Computed values

1. Al4Sb3As (space group P-43m), Si on Al's site, in the growth that favours it most: r2SCAN+rVV10 with HSE06 band edges ΔH_f (E_F = E_VBM + E_g/2) 0.76 eV
2. PtAs2 (space group Pa-3), C on As's site, in the growth that favours it most: r2SCAN with HSE06 band edges ΔH_f (E_F = E_VBM + E_g/2) 3.40 eV
3. corundum-type indium sulphide, P_S, under the most favorable growth conditions for the defect: r2SCAN with HSE06 band edges (remark: further charges may be stable) ΔH_f (E_F = E_VBM + E_g/2) 0.11 eV
4. Ag2GaBO4 (space group I-4), Si_Ga, in equilibrium with the host's decomposition products: r2SCAN with HSE06 band edges ΔH_f (E_F = E_VBM + E_g/2) 0.12 eV